With r2SCAN, we obtain for Ti6AlBi2 (P-62m, hexagonal) an Al-site V_zz of -2.01 ×10²¹ V/m², an Al quadrupolar asymmetry parameter η_Q of 0.00, a magnitude of C_Q(Al) of 7.13 MHz, a highest nuclear quadrupole resonance frequency of aluminum of 2.14 MHz, a Bi-site V_zz of 10.2 ×10²¹ V/m² and a Bi quadrupolar asymmetry parameter η_Q of 0.00. With r2SCAN, we obtain for Ca8Mg2Ni (C2/m, monoclinic) a Mg-site V_zz of -0.47 ×10²¹ V/m², a Mg quadrupolar asymmetry parameter η_Q of 0.40, a magnitude of C_Q(Mg) of 2.26 MHz, a highest nuclear quadrupole resonance frequency of magnesium of 0.658 MHz, a Ni-site V_zz of -5.59 ×10²¹ V/m² and a Ni quadrupolar asymmetry parameter η_Q of 0.29. With r2SCAN+U, we obtain for AgCuGaF6 (C2/c, monoclinic) an Ag-site V_zz of 2.97 ×10²¹ V/m², an Ag quadrupolar asymmetry parameter η_Q of 0.71, a Cu-site V_zz of 29.2 ×10²¹ V/m², a Cu quadrupolar asymmetry parameter η_Q of 0.03, a magnitude of C_Q(Cu) of 155 MHz and a highest nuclear quadrupole resonance frequency of copper of 77.7 MHz. Calculations on Y4SiSe3 (Pm-3m, cubic) with r2SCAN yield a Si-site V_zz of 0.00 ×10²¹ V/m², a Se-site V_zz of 2.87 ×10²¹ V/m² and a Se quadrupolar asymmetry parameter η_Q of 0.00. Calculations on GdYW2Si2C (Cm) with r2SCAN yield a C-site V_zz of -3.32 ×10²¹ V/m² and a C quadrupolar asymmetry parameter η_Q of 0.51. Calculations on NbGaSb (P4/nmm, tetragonal) with r2SCAN yield a Nb-site V_zz of -3.90 ×10²¹ V/m², a Nb quadrupolar asymmetry parameter η_Q of 0.00, a magnitude of C_Q(Nb) of 30.2 MHz, a highest nuclear quadrupole resonance frequency of niobium of 5.03 MHz, a Ga-site V_zz of -7.34 ×10²¹ V/m² and a Ga quadrupolar asymmetry parameter η_Q of 0.00. With r2SCAN, we obtain for Ag3VF8 (C222, orthorhombic) a V-site V_zz of 4.21 ×10²¹ V/m², a V quadrupolar asymmetry parameter η_Q of 0.36, a magnitude of C_Q(V) of 5.29 MHz and a highest nuclear quadrupole resonance frequency of vanadium of 1.12 MHz. Calculations on La3N2S (P-3m1, trigonal) with r2SCAN yield a N-site V_zz of 0.45 ×10²¹ V/m², a N quadrupolar asymmetry parameter η_Q of 0.00, a magnitude of C_Q(N) of 0.223 MHz, a highest nuclear quadrupole resonance frequency of nitrogen of 0.168 MHz, a S-site V_zz of 0.73 ×10²¹ V/m² and a S quadrupolar asymmetry parameter η_Q of 0.00.